DFT results

crystal, symmetry, case, theory, remark, result
C₁₈H₃₀CdN₄O₆S₂(001) surface, "P1̄, no. 2", "outermost layer H, subsurface 2 H, OH, H and C₂H₂", r2SCAN+rVV10, -, surface energy 0.12 J m⁻²
BaPtZnSn₂, "P4/nmm, no. 129", "neutral missing barium atom, Ba-rich", r2SCAN, -, formation energy 3.75 eV
V₇Mo₃Cr₂, "I4/mmm, no. 139", -, r2SCAN, -, average QTAIM charge of V 0.47 e; average QTAIM charge of Mo -0.91 e; average QTAIM charge of Cr -0.29 e
RuAsTe, "P2₁/c, no. 14", -, HSE06, -, computed Eg^dir 1.86 eV; computed band gap with SOC 1.62 eV
Na2RuBr6, R-3, -, LDA, doubtful: it includes the strain energy of another functional's geometry, heat of formation -1.08 eV per atom
quartz-type GaAsO₄, -, hydrogen interstitial, r2SCAN with HSE06 band edges, further charges may be stable, no. of unpaired e⁻ (charge +1) 0.00; no. of unpaired e⁻ (charge 0) 1
wurtzite AlN, P63mc, Hf on Al's site next to a vacancy of Al, PBE0, -, (2+/+) level relative to the valence band maximum 0.48 eV; (+/0) level relative to the valence band maximum 1.44 eV; (0/-) level relative to the valence band maximum 2.39 eV; (-/2-) level relative to the valence band maximum 2.81 eV
LaCuCdAs₂, "P3m1, no. 156", -, r2SCAN, -, cell length a 4.291 Å; lattice constant c 7.299 Å